Within r2SCAN+rVV10, Li2SnSiS4(110) surface (I-42m) (remark: a learned potential puts a cut that couldn't be used 0.06 J/m² lower; the crystal distorts in a learned potential) is found to have a surface semilocal electron affinity of 3.28 eV and a surface semilocal ionisation energy of 5.43 eV.
Within r2SCAN+rVV10, the (110) surface of VSbO5 (C2/c) is found to have a surface semilocal electron affinity of 7.55 eV and a surface semilocal ionisation energy of 9.91 eV.
Within r2SCAN+rVV10, chalcopyrite BeGeP2(110) surface is found to have a surface semilocal electron affinity of 4.47 eV and a surface semilocal ionisation energy of 5.57 eV.